Simulation summary

Task: estimate the DFT-r2SCAN result for intermetallic MgRhSn (space group P4/nmm, tetragonal).
Answer: DOS at EF with SOC 0.57 per eV per atom

Q: What does r2SCAN+rVV10 give for RbLi2IBr2 (space group P21/m)?
A: The energy above hull (E_hull) is 58 meV/atom, the atomization energy per atom is 3.08 eV per atom, the mass density is 3.43 g/cm3 and the formation energy with SOC is -1.662 eV per atom.

Task: estimate the r2SCAN shifted to the HSE06 gap result for TlAcUO6 (space group P-31c).
Answer: long-wavelength limit of the optical refractive index n∞ 2.05, ion-clamped dielectric constant 4.20, n(589 nm) 2.11, Δn (long-wavelength limit) 0.083, optical anisotropy Δn (589 nm) 0.093 and Vd 23

Task: estimate the vdW-DF3-opt2 result for intermetallic CaAuGa6 (space group P4/mmm, tetragonal).
Answer: near-Fermi-level density of states (DOS, window half-width ≈ 0.2 eV) 0.306 states/eV per atom